## LiUTiS4 (Imma)
r²SCAN results
magnetic polarization J: 0.23 T
spin polarisation P(E_F): 100 %

## Zr2Mn3Ni4 (C2/m)
r²SCAN results
remark: metallic, and in good metals electrons carry most of the heat
bulk modulus divided by modulus of rigidity: 2.44
longitudinal sound velocity: 5.21 km/s
transverse speed of sound: 2.68 km/s
average sound speed v_avg: 3.00 km/s
Debye temperature: 372 K
minimum lattice contribution to the thermal conductivity: 1.0 W/(m·K)

## La4AuPS2 (P2/m)
r²SCAN+rVV10 results
d_NN(La–S): 2.93 angstrom
d_NN(La–P): 2.98 angstrom
d_NN(La–Au): 3.06 angstrom

## AgHgS (C2/m)
r²SCAN results
r2SCAN phonon thermal conductivity in the a direction at 300 K from Boltzmann transport theory: 0.78 W/(m·K)
r2SCAN lattice thermal conductivity κ_L in the b direction at 300 K from the phonon Boltzmann equation: 0.55 W/(m·K)
κ_ph ∥ c (300 K, BTE, r2SCAN): 1.11 W/(m·K)
phonon mean-free-path at a normalised accumulated thermal conductivity of 0.5 at 300 K (Peierls–Boltzmann equation, r²SCAN): 5.3 nm
average LTC at 300 K excluding isotope scattering, from r2SCAN Boltzmann transport calculations: 0.74 W/(m·K)
four-phonon contribution to the total scattering rate of heat-carrying phonons at 300 K (BTE, r2SCAN): 28.0 %

## Ca2Ag3AlSn4 (P-4m2)
r²SCAN results
average Bader charge of Ca: 1.44 e
average Bader charge of Ag: -0.59 e
average Bader charge of Al: 1.16 e
average Bader charge of Sn: -0.57 e

## Sc3InN (100)/Mg2NF (001) interface
r²SCAN+rVV10 results
remark: this method failed a lab check: work of separation
W_sep: 1.18 J/m²

## FePd9Sn2 (P4/mmm)
r²SCAN results
electric field gradient (EFG) V_zz at iron nuclei: 0.92 ×10²¹ V/m²
asymmetry parameter η of the Fe EFG tensor: 0.00

## zincblende gallium(III) arsenide, N-Si pair (N_As–Si_Ga)
r²SCAN results
E(d = 4.7 Å) − E(nearest pair) for q = +1 (lowest found): -0.15 eV

## C23H12OS2 (C2)
r²SCAN+rVV10 shifted to the HSE06 gap results
RI at 589 nm (along b): 1.79
refractive index at 589 nm for light polarized almost perpendicular to the bc plane: 2.26
refractive index n for 589 nm light polarised at 6° to the c axis: 3.48

## YNi4P2 (P42/mnm)
r²SCAN results
electric field gradient (EFG) V_zz at yttrium nuclei: -3.61 ×10²¹ V/m²
asymmetry parameter η of the Y EFG tensor: 0.16
electric field gradient (EFG) V_zz at nickel nuclei: -1.60 ×10²¹ V/m²
asymmetry parameter η of the Ni EFG tensor: 0.26
magnitude of the Ni quadrupole coupling constant: 6.27 MHz
Ni NQR frequency ν_NQR (highest line): 3.17 MHz

## Li9Mg2CdO3 (P-3m1)
MACE-MPA-0 (machine-learned potential) results
bulk modulus B: 42 GPa

## CuHgSeBr (Pmma), O atom occupying a Br lattice site (O_Br), site 2e at 0.25 0 0.49
r²SCAN+rVV10 with HSE06 band edges results
remark: further charges may be stable
(0/−) level relative to the valence band maximum: 0.46 eV
(0/−) level's depth below the conduction band minimum: 1.36 eV

## AuAgIn3Sn (Pmm2), at 4.5 GPa
PBEsol results
DOS within ~0.2 eV of E_F: 0.353 states/eV per atom

## α-zinc metaphosphate (C2/c), O self-interstitial (O_i)
DD-RSH-CAM results
(2+/+) level relative to the valence band maximum: 1.46 eV
(2+/+) level's depth below the conduction band minimum: 8.31 eV
(+/0) level relative to the valence band maximum: 3.94 eV
(+/0) level's depth below the conduction band minimum: 5.84 eV
(0/2−) level relative to the valence band maximum: 5.14 eV
(0/2−) level's depth below the conduction band minimum: 4.63 eV

## Sc3Ni4Al2 (C2/m)
r²SCAN results
Sc 3d orbital occupancy per atom: 1.9
normalized first moment of the occupied Sc 3d projected density of states about E_F: -2.11 eV
Ni 3d orbital occupancy per atom: 8.9
normalized first moment of the occupied Ni 3d projected density of states about E_F: -2.11 eV
Al 3p orbital occupancy per atom: 2.7
normalized first moment of the occupied Al 3p projected density of states about E_F: -2.94 eV

## crystalline TiYC2 on amorphous ZrO2 with 4.5 O/nm² between them
r²SCAN with HSE06 band edges results
remark: a learned potential made the glass; doubtful
hole injection barrier: 4.247 eV

## ThWO4(TeO3) (P21/c)
r²SCAN results
electron DOS effective mass: 2.0 m_0
effective DOS N_c (T = 300 K): 7.2e+19 cm^-3
energy offset of the second conduction band from the first: 0.00 eV
hole mass: 1.5 m_0
effective hole mass for density of states calculations: 1.6 m_0
effective density of states in the valence band at 300 K: 5e+19 cm^-3

## ScNbO2(SeO3)2 (P21/c)
HSE06 results
formation energy per atom: -1.92 eV atom⁻¹

## AgAu2GeTe4 (I-42m)
r²SCAN+rVV10 results
Ag 4d contribution to N(E_F) in states per eV per Ag atom: 0.16
Au 5d contribution to N(E_F) in states per eV per Au atom: 0.35
Ge 4s contribution to N(E_F) in states per eV per Ge atom: 0.015
Ge 4p contribution to N(E_F) in states per eV per Ge atom: 0.065
Te 5s contribution to N(E_F) in states per eV per Te atom: 0.007
Te 5p contribution to N(E_F) in states per eV per Te atom: 0.71

## KTiSn2Cl8 (P2/m)
r²SCAN+U+rVV10 results
magnitude of the Ti quadrupole coupling constant: 41.4 MHz
Ti NQR frequency ν_NQR (highest line): 8.88 MHz
electric field gradient (EFG) V_zz at tin nuclei: 4.68 ×10²¹ V/m²
asymmetry parameter η of the Sn EFG tensor: 0.83

## La2NiSi3 (P-62m)
MS-PBEl results
DOS within ~0.4 eV of E_F: 0.441 states/eV per atom

## V3Mn2Ni (P4/mmm)
r²SCAN results
magnetic polarization J: 0.28 T
spin polarisation P(E_F): 21 %

## Ni2InS3 (Pc)
r²SCAN results
D_calc: 4.73 g/cm³

## SrGaN (P4/nmm)
r²SCAN results
λ at the reflectance dip: 460 nm
reflectivity at the dip: 19 %

## YGe2 (P6/mmm)
PBEsol results
DOS within ~0.2 eV of E_F: 0.468 states/eV per atom
average band velocity magnitude at E_F: 6.901 10⁵ m/s

## Ag on Si(111)
r²SCAN results
specific interfacial energy: 0.68 J/m²

## TaO2I (Cmcm)
r²SCAN+rVV10 results
maximum phonon frequency: 939 cm-1
highest long-wavelength LO phonon frequency ω_LO: 806 cm-1
average phonon wavenumber: 294 cm-1
equivalent Debye temperature for the first phonon frequency moment: 565 K
largest phonon band gap: 48 cm-1
vibrational energy at 0 K: 54.7 meV/atom

## Cu6SnWSe4S4 (Imm2), +0.8% biaxial strain in the (010) plane
r²SCAN+SOC results
strain energy E_s: 0.829 meV/atom
mean in-plane stress σ_∥ (positive = tensile): 0.784 GPa

## Pd2RuTe2 (Ibam)
r²SCAN results
R(450 nm): 54 %
R(550 nm): 55 %
R(633 nm): 56 %
R(650 nm): 55 %

## CaPd2SiAs (I4mm)
LDA results
volume per atom: 17.2 Å³/atom

## Ca3MnO4 (C2/m)
r²SCAN+U and HSE06 results
ω_LO,max: 580 cm-1

## Fm-3m Pt(100) on C2/m Ga4GeO8(20-1)
r²SCAN+rVV10 results
remark: this method failed a lab check: work of separation
W_sep: 0.638 J/m²